## B₂Ta₃ (P4/mbm, No. 127)
r2SCAN meta-GGA results
modulus of rigidity (G): 199 GPa
Young's modulus E: 479 GPa
Poisson coefficient: 0.21
ρ: 14.9 g/cm^3
bulk modulus under hydrostatic loading: 272 GPa
Ranganathan–Ostoja-Starzewski anisotropy index: 0.07
experiment: density 14.92 g/cm³ (tetragonal, theoretical density from lattice)

## Sc₅Si₃ deposited on 6H-SiC(0001̄)
r2SCAN meta-GGA results
interfacial energy per unit area (γ_int): 1.35 J m-2